Simulation summary

We ran r²SCAN+rVV10 on Rb3Mg3H2F7 [Pmmm] and found that its unit cell volume is 199.0 Å³, its number of atoms in the cell is 15 and its volume per atom is 13.27 Å³.